NiCo5Ti4 [#123]; EAM (force field) (remark: doubtful: it relaxed to a cell whose proportions differ from the given one's by over 8%); cell volume 135.3 Å³; number of atoms in the cell 10; volume per atom 13.53 Å³